DFT results

r²SCAN gives monoclinic NiCo2Te4 [#12] an absolute local spin moment on Ni including SOC of 0.48 Bohr magnetons and an absolute local spin moment on Co including SOC of 0.33 Bohr magnetons.
r²SCAN gives monoclinic Cu2PtO4 [#12] an absolute local spin moment on Cu including SOC of 0.57 Bohr magnetons.
r²SCAN gives orthorhombic TiAuGa [#63] an absolute local spin moment on Ti including SOC of 0.19 Bohr magnetons.
r²SCAN gives tetragonal FeIr5Al4 [#123] an absolute local spin moment on Fe including SOC of 3.38 Bohr magnetons and a net spin moment μS from a spin-orbit calculation of 4.28 μB per formula unit.